{"compound": "Mg2FeWO6", "space_group": "P21/c", "method": "r2SCAN+U", "energy separation to the next valence band of the same spin [eV]": 0.00}
{"compound": "Hf4ZnSn", "space_group": "P4/mmm", "system": "periodic 1/1 multilayer", "method": "HSE06 hybrid DFT", "ΔEf [eV per atom]": -0.2}
{"compound": "AgScZrS4", "space_group": "Imma", "method": "HSE06 hybrid DFT", "calculated smallest direct gap [eV]": 1.39, "calculated energy gap including spin-orbit interaction [eV]": 1.39}
{"compound": "CaB6O10 (calcium hexaborate)", "space_group": "P21/c", "method": "r2SCAN meta-GGA", "band gap pressure coefficient [meV/GPa]": 65.8, "calculated band gap volume deformation potential [eV]": -4.56, "calculated logarithmic volume derivative of the minimum direct bandgap [eV]": -4.64, "modulus of hydrostatic compression [GPa]": 69.2}
{"compound": "GeSiO4", "space_group": "Cmmm", "method": "rigid-ion Morse (force field)", "V/N [Å^3/atom]": 9}
{"compound": "AgVS2", "space_group": "P-6m2", "method": "r2SCAN meta-GGA", "average electron effective mass [m₀]": 0.40}
{"compound": "W2CuAl5", "space_group": "P4/mmm", "method": "r2SCAN meta-GGA", "Bader volume averaged over W sites [Å³]": 30.9, "Bader volume averaged over Cu sites [Å³]": 13.7, "Bader volume averaged over Al sites [Å³]": 8.1}
{"compound": "Sc4SbTe2Se", "space_group": "P2/m", "method": "r2SCAN meta-GGA", "imaginary part of the interband dielectric function at 3 eV": 7.6, "imaginary part of the interband dielectric function at 5 eV": 7.5}